Calculated properties

## Y2Pt3Si5 (Ibam)
r²SCAN results
electric field gradient (EFG) Vzz at yttrium nuclei: -4.73 ×10²¹ V/m²
EFG asymmetry parameter η at the Y site: 0.33

## Pmc21 AlGaN2(100) [wurtzite (11-20)] on Cmc21 Zn2PN3(100)
r2SCAN+rVV10 with HSE06 band edges results
VBO (AlGaN2 relative to Zn2PN3): 0.21 eV
CBO (AlGaN2 relative to Zn2PN3): 0.39 eV

## monoclinic PdSiTe3 (C2/m)
r2SCAN+rVV10 results
single-crystal elastic constant C44: 22.1 GPa
single-crystal elastic constant C55: 7.0 GPa
single-crystal elastic constant C66: 9.1 GPa
single-crystal elastic constant C15: 1.2 GPa
single-crystal elastic constant C25: -0.1 GPa
single-crystal elastic constant C35: -0.1 GPa

## monoclinic YTiO3F (C2/m)
r²SCAN results
net magnetization: 0.00 μ_B/atom